First-principles data

formula & space group & system & theory & elastic strain energy [meV atom⁻¹] & σ (uniaxial, tension positive) [GPa] \\
\hline
In4AlN5 & R3m & -1.5% uniaxial strain along [1-100] & r2SCAN & 1.690 & -2.444 \\